First-principles data

Calculations on the Co–Fe antisite pair in B2 FeCo (Pm-3m) (charge: 0) with DFT (r2SCAN) yield an energy to exchange two nearby atoms of 0.73 eV. With r2SCAN+rVV10, we obtain for the As–In antisite pair in ordered InAs0.875P0.125 (F-43m) (charge: 0) an energy to exchange two nearby atoms of 2.72 eV.